Calculated properties

## orthorhombic Zn6PtRh5 (#65)
r²SCAN results
bare intraband plasma frequency ħω_p: 6.36 eV
minimum Drude plasma frequency over polarization directions: 6.20 eV
lowest plasmon energy ħω_pl: 19.24 eV
localised surface plasmon Q factor (−ε_1/ε_2) for 633 nm light: 0.08
solar energy absorption of an opaque layer: 36 %
fraction of daylight transmitted by a 10-nm-thick film: 29 %